First-principles data

| Compound | Space group | Theory | Result |
|---|---|---|---|
| Zr2HS3Br3 | P1 | r2SCAN+rVV10 | volume of the unit cell 231.9 Å³; number of formula units Z 1 |
| Ti4CN3 | P2/m, no. 10 | DFT (r2SCAN) | volume of the unit cell (8 atoms) 77.28 Å³ |
| ordered CaZr0.5Ti0.5O3 | P4/mmm, no. 123 | rigid-ion Morse (force field) | volume of the unit cell 128.4 Å³; number of atoms in the cell 10; volume per atom 12.84 Å³ |
| NiAl8Ge | P4/mmm, no. 123 | DFT (r2SCAN) | volume of the unit cell 305.6 Å³; number of formula units Z 2; volume per atom 15.28 Å³ |